Calculated properties

## PbSnSeTe [#123]
LDA results
unit cell volume: 116.1 Å³
number of formula units Z: 1

## MnFeAl2Sn2 [P-4m2]
MACE-MPA-0 (machine-learned potential) results
unit cell volume (6 atoms): 105.0 Å³

## Cs2SiSb2 [#72]
r2SCAN+rVV10 results
unit cell volume: 842.8 Å³
number of formula units Z: 4
volume per atom: 42.14 Å³

## Cs2TiBr4Cl2 [#139]
PBEsol results
unit cell volume: 578.9 Å³
number of formula units Z: 2
volume per atom: 32.16 Å³